Computed values

Within r2SCAN meta-GGA, rhombohedral Sr6CdZrB6O18 [#148] is found to have a ratio of bulk to shear moduli (K/G) of 1.86, a longitudinal sound velocity of 5.45 km s⁻¹, a S-wave velocity VS of 3.05 km s⁻¹, a vm of 3.40 km s⁻¹, a TD of 434 K and a lower limit of lattice thermal conductivity of 1.2 W/mK.
Within HSE06 with spin–orbit coupling, electrons as charge carriers in triclinic ordered Ga1.75Al0.25O3 [#2] is found to have a Seebeck coefficient α for a doping density of 1e+18/cm³ at 300 K of -335 μV K⁻¹, a Seebeck coefficient α for a doping density of 1e+19/cm³ at 300 K of -152 μV K⁻¹ and a Seebeck coefficient α for a doping density of 1e+20/cm³ at 300 K of -42 μV K⁻¹.
tetragonal NiMoV [#129] was studied in r2SCAN meta-GGA, where its compression modulus equals 237 GPa.
Within r2SCAN+U, cubic Ni3O4 [#227] (remark: metallic, and in good metals electrons carry most of the heat) is found to have a ratio of bulk to shear moduli (K/G) of 3.00, a longitudinal sound velocity of 6.98 km s⁻¹, a S-wave velocity VS of 3.35 km s⁻¹, a vm of 3.77 km s⁻¹, a TD of 525 K and a lower limit of lattice thermal conductivity of 1.7 W/mK.